First-principles data

At the r²SCAN+rVV10 level, Pb2O3 [P21/c] shows a conventional cell volume (Z = 4) of 306.8 Å³.

According to DFT-PBEsol, monoclinic Ni5Pt4Ru2Fe2 [Cm, No. 8] has a unit-cell volume (26 atoms) of 327.8 Å³ and a volume per atom of 12.61 Å³.

According to PET-OMAD-S (machine-learned potential), hexagonal AlInN2 [P-6m2, No. 187] has a unit cell volume of 50.25 Å³ and a number of formula units Z of 1.

At the DFT-r2SCAN level, rhombohedral AlZnON [R32, No. 155] shows a cell volume (hexagonal axes) of 480.6 Å³, a number of formula units Z of 9 and a volume per atom of 13.35 Å³.